CdPd₅ [Cmmm] / r2SCAN / field gradient Vzz (Cd): 0.57 ×10²¹ V/m² / field gradient's asymmetry (Cd): 0.19
CoCuBr₄ [I4̄] / r²SCAN+U+rVV10 / field gradient Vzz (Cu): -13.1 ×10²¹ V/m² / field gradient's asymmetry (Cu): 0.00 / quadrupole coupling size (Cu): 69.5 MHz / highest NQR line (Cu): 34.7 MHz / field gradient Vzz (Co): 3.61 ×10²¹ V/m² / field gradient's asymmetry (Co): 0.00
WNa₆O₆ [R3̄] / r2SCAN / field gradient Vzz (O): 2.17 ×10²¹ V/m² / field gradient's asymmetry (O): 0.51 / quadrupole coupling size (O): 1.35 MHz / highest NQR line (O): 0.386 MHz
Ba6PtAg2 [P21/c] / r2SCAN / field gradient Vzz (Ag): -3.73 ×10²¹ V/m² / field gradient's asymmetry (Ag): 0.83
BiAgP₂S₆ [P1̄] / r²SCAN+rVV10 / field gradient Vzz (Ag): -6.66 ×10²¹ V/m² / field gradient's asymmetry (Ag): 0.58 / field gradient Vzz (Bi): -12.1 ×10²¹ V/m² / field gradient's asymmetry (Bi): 0.09 / quadrupole coupling size (Bi): 124 MHz / highest NQR line (Bi): 20.6 MHz
Pd₆Mn₂B [P4/mmm] / r2SCAN / field gradient Vzz (Mn): -0.09 ×10²¹ V/m² / field gradient's asymmetry (Mn): 0.00 / quadrupole coupling size (Mn): 0.680 MHz / highest NQR line (Mn): 0.204 MHz / field gradient Vzz (B): -0.31 ×10²¹ V/m² / field gradient's asymmetry (B): 0.00
AgAsO₄ [C2/c] / r2SCAN / field gradient Vzz (Ag): -9.83 ×10²¹ V/m² / field gradient's asymmetry (Ag): 0.18 / field gradient Vzz (As): 1.89 ×10²¹ V/m² / field gradient's asymmetry (As): 0.92 / quadrupole coupling size (As): 14.2 MHz / highest NQR line (As): 8.03 MHz
ordered AgI₀.₅Br₀.₅ [I4̄2d] / r²SCAN+rVV10 / field gradient Vzz (Br): 2.59 ×10²¹ V/m² / field gradient's asymmetry (Br): 0.00 / quadrupole coupling size (Br): 19.3 MHz / highest NQR line (Br): 9.67 MHz
Ir₂Ni [C2/m] / r2SCAN / field gradient Vzz (Ni): -2.02 ×10²¹ V/m² / field gradient's asymmetry (Ni): 0.56 / quadrupole coupling size (Ni): 7.91 MHz / highest NQR line (Ni): 4.16 MHz
InBi₃Se₆ [P2₁/m] / r²SCAN+rVV10 / field gradient Vzz (In): -7.05 ×10²¹ V/m² / field gradient's asymmetry (In): 0.28 / quadrupole coupling size (In): 132 MHz / highest NQR line (In): 21.8 MHz
InCuAg₂Se₄ [I4̄2m] / r2SCAN / field gradient Vzz (Ag): 10.5 ×10²¹ V/m² / field gradient's asymmetry (Ag): 0.00 / field gradient Vzz (Cu): 0.03 ×10²¹ V/m² / field gradient Vzz (In): -10.2 ×10²¹ V/m² / field gradient's asymmetry (In): 0.00 / quadrupole coupling size (In): 191 MHz
UNiSb2 [P4/nmm] / r2SCAN / field gradient Vzz (Ni): 1.30 ×10²¹ V/m² / field gradient's asymmetry (Ni): 0.00 / quadrupole coupling size (Ni): 5.09 MHz / highest NQR line (Ni): 2.54 MHz
Ca4O3(OH)2 [P-3m1] / r²SCAN+rVV10 / field gradient Vzz (H): 4.43 ×10²¹ V/m² / field gradient's asymmetry (H): 0.00 / quadrupole coupling size (H): 0.306 MHz / highest NQR line (H): 0.230 MHz
WAlGe [Fdd2] / r2SCAN / field gradient Vzz (W): -14.2 ×10²¹ V/m² / field gradient's asymmetry (W): 0.29 / field gradient Vzz (Al): -2.63 ×10²¹ V/m² / field gradient's asymmetry (Al): 0.19 / quadrupole coupling size (Al): 9.33 MHz / highest NQR line (Al): 2.78 MHz
Sn₃SbTe₂ [I4mm] / r²SCAN+rVV10 / field gradient Vzz (Sb): -10.8 ×10²¹ V/m² / field gradient's asymmetry (Sb): 0.00 / quadrupole coupling size (Sb): 142 MHz / highest NQR line (Sb): 42.5 MHz
MgCu4Sn [F-43m] / r2SCAN / field gradient Vzz (Mg): 0.00 ×10²¹ V/m² / field gradient Vzz (Cu): -6.83 ×10²¹ V/m² / field gradient's asymmetry (Cu): 0.00 / quadrupole coupling size (Cu): 36.3 MHz / highest NQR line (Cu): 18.2 MHz / field gradient Vzz (Sn): 0.00 ×10²¹ V/m²
CaPt6CuB2 [P6/mmm] / r2SCAN / field gradient Vzz (Ca): 0.95 ×10²¹ V/m² / field gradient's asymmetry (Ca): 0.00 / quadrupole coupling size (Ca): 0.937 MHz / highest NQR line (Ca): 0.201 MHz / field gradient Vzz (Cu): 6.81 ×10²¹ V/m² / field gradient's asymmetry (Cu): 0.00
Zn₂Rh₅Y₂Sb [P4/mbm] / r2SCAN / field gradient Vzz (Sb): 5.79 ×10²¹ V/m² / field gradient's asymmetry (Sb): 0.00 / quadrupole coupling size (Sb): 76.1 MHz / highest NQR line (Sb): 22.8 MHz
La4Co3Al16 [P4/mmm] / r2SCAN / field gradient Vzz (La): -3.20 ×10²¹ V/m² / field gradient's asymmetry (La): 0.44 / quadrupole coupling size (La): 15.9 MHz / highest NQR line (La): 3.35 MHz
Ag₂LaGeSi [I4mm] / r2SCAN / field gradient Vzz (Ge): 4.44 ×10²¹ V/m² / field gradient's asymmetry (Ge): 0.00 / quadrupole coupling size (Ge): 21.0 MHz / highest NQR line (Ge): 3.51 MHz / field gradient Vzz (Si): 1.91 ×10²¹ V/m² / field gradient's asymmetry (Si): 0.00
Fe₂MnGe₃ [Cmmm] / r2SCAN / field gradient Vzz (Mn): -4.72 ×10²¹ V/m² / field gradient's asymmetry (Mn): 0.24 / quadrupole coupling size (Mn): 37.7 MHz / highest NQR line (Mn): 11.2 MHz / field gradient Vzz (Fe): -4.34 ×10²¹ V/m² / field gradient's asymmetry (Fe): 0.16
Na₂CoN₄O₁₂ [P2₁/c] / r²SCAN+U / field gradient Vzz (Co): -2.63 ×10²¹ V/m² / field gradient's asymmetry (Co): 0.62 / quadrupole coupling size (Co): 26.7 MHz / highest NQR line (Co): 5.49 MHz
C15H19AgBrN3O [P-1] / r²SCAN+rVV10 / field gradient Vzz (Br): 17.1 ×10²¹ V/m² / field gradient's asymmetry (Br): 0.34 / quadrupole coupling size (Br): 128 MHz / highest NQR line (Br): 65.1 MHz
CuRb₂F₅ [P4/mmm] / r2SCAN / field gradient Vzz (Rb): 4.11 ×10²¹ V/m² / field gradient's asymmetry (Rb): 0.20 / quadrupole coupling size (Rb): 13.3 MHz / highest NQR line (Rb): 6.68 MHz / field gradient Vzz (Cu): 8.56 ×10²¹ V/m² / field gradient's asymmetry (Cu): 0.00